Simulation summary

hexagonal Hf5 Pd1 Sn3 (P6_3/mcm, #193) by DFT-r2SCAN → imaginary part of the interband dielectric function at 3 eV 13, imaginary part of the interband dielectric function at 5 eV 12
SiGe(110)/KHoS2(10-14) interface by r2SCAN+rVV10 → separation work 0.65 J/m2, shortest interatomic distance across the interface 2.28 Å, interface dipole 1.65 eV
monoclinic Ba2 Ge1 O10 Si3 (P2_1, #4) by DFT-r2SCAN → high-frequency dielectric constant 2.70, ε_ion 5.34, refractive index 1.64, birefringence Δn 0.034, reflectance in the transparent region below the gap 0.059, αe 21.3 Å³ per formula unit
largely disordered CrHf on top of a-HfO2 by DFT-r2SCAN (remark: a learned potential made the glass; this method failed its lab check) → effective work function of the metal on the dielectric 3.516 eV
monoclinic Fe2 K2 O5 Rb4 (C2/m, #12) by r2SCAN+U → elastic constant C11 58.9 GPa, elastic constant C12 25.9 GPa, elastic constant C13 29.5 GPa, elastic constant C22 58.5 GPa, elastic constant C23 25.9 GPa, elastic constant C33 53.7 GPa
cubic Ag3PO4, electrons by HSE06 with spin–orbit coupling → thermoelectric power at 600 K and a carrier density of 1e+18 cm⁻³ -472 μV/K, thermoelectric power at 600 K and a carrier density of 1e+19 cm⁻³ -277 μV/K, thermoelectric power at 600 K and a carrier density of 1e+20 cm⁻³ -109 μV/K
beta-ZnP2 (P21/c), interstitial Fe by r2SCAN, against HSE06's band edges → depth of the donor charge transition level from the CBM 0.76 eV, trap depth of the deepest defect level, relative to the nearest band edge 0.68 eV
boron calcium oxide glass (Ca/(B+Ca) = 0.31) by r2SCAN+rVV10 (remark: a learned potential made the glass) → average Born effective charge of B 2.19 e, average Born effective charge of Ca 2.38 e, average Born effective charge of O -1.68 e
InGaZnO glass (atomic ratio In:Ga:Zn:O = 14.3:14.3:14.3:57.1), Sn_{Zn} center, mean value for the sites sampled by DFT-HSE06 (remark: this method missed its lab check; a learned potential made the glass) → ε_vert(0→+1) − E_VBM 1.19 eV, 0 → +1 charge transition level below the conduction band bottom, atoms fixed in the relaxed structure of charge state 0 1.48 eV
tetragonal In2 Sn1 Te1 (I-42d, #122) by r2SCAN+rVV10 → mass per unit volume 5.51 g/cm³, signed distance to the hull of all other phases (positive above) 21 meV per atom, E_coh 3.02 eV atom⁻¹
triclinic C8H12S4 (P-1, #2) by B1WC → calculated bandgap 2.8 eV
(010) orthorhombic In3 Ni2 Rh1 surface (Cmmm, #65), spin-paired calculation by DFT-r2SCAN → workfunction 4.1 eV